Calculated properties

Y2Zn17 [R-3m] | MACE-MPA-0 (machine-learned potential) | volume of the unit cell (hexagonal axes, Z = 3) 911.2 Å³